First-principles data

At the r2SCAN meta-GGA level, PtSc$_{6}$As$_{2}$ [P-62m, No. 189] shows a minimum scandium–platinum bond distance d$_{min}$ of 2.69 Å and a minimum scandium–arsenic bond distance d$_{min}$ of 2.81 Å.
According to r2SCAN meta-GGA, MoBiO$_{4}$ [Pna2$_{1}$, No. 33] has an average volume per atom of 13 A^3/atom.
At the r2SCAN+SOC level, hole transport in Sr$_{2}$BaSb$_{2}$ [P-3m1, No. 164] (remark: The undoped crystal's own electrons and holes change the coefficient by 10 μV/K or more up to 10¹⁸ per cm³ at 900 K, and the second set's often at heavier doping and lower temperature too. Those values hang on the gap, and on giving electrons and holes the same relaxation time. r2SCAN usually makes a gap too narrow. HSE06 gives these bands a gap of 1.58 eV) shows a Seebeck coefficient at 600 K and a carrier concentration of 1e+18 cm⁻³ of 656 uV/K, a Seebeck coefficient at 600 K and a carrier concentration of 1e+19 cm⁻³ of 459 uV/K, a Seebeck coefficient at 600 K and a carrier concentration of 1e+20 cm⁻³ of 271 uV/K and a Seebeck coefficient at 600 K and a carrier concentration of 1e+21 cm⁻³ of 121 uV/K.
At the HISS+SOC level, LaSnN [P4/nmm] shows a theoretical band gap of 0.0 eV.
At the SevenNet-0 (machine-learned potential) level, YAl2ScO6 [P1] shows a wavenumber of the lowest-lying optical phonon at the Brillouin zone centre (negative if imaginary) of 93.45 cm-1.
According to r2SCAN meta-GGA, Ba4Hf3O10 [I4/mmm] has an electron effective mass for density of states calculations of 1.4 m0, a 300 K effective density of conduction-band states N$_{C}$ of 4e+19 cm⁻³, an energy offset of the second conduction band from the first of 0.00 eV, a valence-band hole effective mass of 3.8 m0, a m$_{dh}$* of 7.7 m0 and an effective valence band density of states (300 K) of 5.4e+20 cm⁻³.
At the r2SCAN meta-GGA level, EuBS$_{3}$O$_{12}$ [C2/c, No. 15] shows a dE_g/dP of 62.8 meV/GPa, a theoretical bandgap volume deformation potential α$_{V}$ of -3.04 eV, a theoretical dE_g^dir/d ln V of -3.03 eV, a relative change in magnetic moment per unit volumetric strain, (dM/M)/(dV/V) of 0.19 and a bulk modulus under hydrostatic loading of 48.4 GPa.
At the r2SCAN meta-GGA level, Pd$_{2}$YP$_{2}$ [I4/mmm, No. 139] shows a shear modulus G of 57.1 GPa, a tensile modulus of 151 GPa, a Poisson's ratio σ of 0.32, a density ρ of 7.34 g/cm3, a bulk modulus under hydrostatic loading of 142 GPa and an elastic anisotropy (universal index) of 0.32.
According to r2SCAN meta-GGA, FeMn$_{2}$Si [F-43m, No. 216] has a formation energy of -0.2 eV/atom.
According to r2SCAN+rVV10, C$_{12}$H$_{8}$N$_{2}$O$_{4}$S$_{3}$ [P2$_{1}$2$_{1}$2, No. 18] has a formation energy of 0.0 eV/atom.
At the r2SCAN meta-GGA level, FeMgAs [P4/nmm, No. 129] shows a ħω_p of 0.50 eV, a Fermi-surface rms average of v$_{F}$ of 2.70 ×10⁵ m/s, a product of resistivity and mean free path of 573 ×10⁻¹⁶ Ω m², a minimum plasma frequency of 0.01 eV, a maximum Drude plasma frequency of 0.62 eV and a ρ × λ (best axis) of 382 ×10⁻¹⁶ Ω m².
According to r2SCAN meta-GGA, Pd$_{4}$Sc$_{4}$Y$_{3}$ [Immm, No. 71] has an average volume per atom of 22 A^3/atom.
At the HSE06 hybrid DFT level, S on Sn's site in 2H-SnS2 [P-3m1] (remark: further charges may be stable) shows a full width at half maximum of the emission band at room temperature for electron capture at charge +1 of 0.36 eV.
According to r2SCAN meta-GGA, RbKPtH2 [R3m] has a formation energy of -0.4 eV/atom.
At the r2SCAN meta-GGA level, ZnMgO$_{2}$ [Pmc2$_{1}$, No. 26] shows a dE_g/dP of 24.1 meV/GPa, a theoretical bandgap volume deformation potential α$_{V}$ of -3.29 eV, a theoretical dE_g^dir/d ln V of -3.29 eV and a bulk modulus under hydrostatic loading of 136 GPa.
At the r2SCAN+U level, Ge2V2O7 [C2/c] shows a maximum spin moment within an atomic sphere of 1.45 μB and a ΔE (lowest non-altermagnetic order minus lowest altermagnetic order) of -1.8 meV per magnetic atom.